Task: estimate the r²SCAN result for Cu4PdZn (C2/m, No. 12).
Answer: unscreened plasma energy of free electrons 7.08 eV, least unscreened plasma energy over polarisations 6.10 eV, plasmonic quality −ε1/ε2 at 633 nm 1.0, sunlight absorbed by an opaque piece 25 %, daylight through a 10 nm film 34 % and width of hyperbolic range 0.00 eV

Task: estimate the BEEF-vdW result for selenious anhydride (P1, No. 1).
Answer: calculated smallest direct gap 3.267 eV

Q: What does GGA-PBEsol give for CMoNTi (P4mm, No. 99) (same cell size and shape as TiNbCN)?
A: The density of states within about 0.2 eV of the Fermi level is 0.563 states/eV per atom.

Task: estimate the r2SCAN+rVV10 result for CdHg2S3 (Cmc21, No. 36).
Answer: net moment 0.00 μB/atom

Q: What does r2SCAN+U give for cubic manganese hexafluorozirconate?
A: The largest spin moment within a sphere is 4.28 μB.

Task: estimate the BEEF-vdW result for Al2RhRu (P4/mmm, No. 123).
Answer: elastic constant C13 125.5 GPa, elastic constant C33 332.6 GPa, elastic constant C44 116.9 GPa, Poisson's ratio (Hill average) 0.258, longitudinal speed of sound in a polycrystal 6.627 km/s and transverse speed of sound in a polycrystal 3.784 km/s

Task: estimate the MACE-MPA-0 (machine-learned potential) result for a neutral Ir-on-Zn antisite (next to 4 Ir and 8 Zn) in IrAu2Zn5 (C2/m) (32-atom cell, from the pure elements).
Answer: defect formation energy -0.12 eV

Q: What does r²SCAN give for CaZn2(AsO4)2 (P-1)?
A: The bulk over shear modulus is 2.17, the longitudinal sound speed is 4.76 km/s, the transverse sound speed is 2.54 km/s, the mean sound speed is 2.84 km/s, the Debye temperature is 354 K and the minimum lattice thermal conductivity is 0.96 W/(m K).

Task: estimate the HISS result for Cd4N6NbTa (C2, No. 5).
Answer: lowest optical phonon at the zone centre (negative if imaginary) 62.23 cm⁻¹

Q: What does r2SCAN and r2SCAN+rVV10 give for Sb6O5F8 (P1)?
A: The static permittivity is 22.0.

Q: What does BEEF-vdW give for LaY3Ag2 (P4/mmm) (remark: without LO-TO splitting)?
A: The top optical phonon is 133 cm-1.

Task: estimate the r²SCAN result for AgLaMg6 (R-3m, No. 166).
Answer: states at the Fermi level 0.48 per eV per atom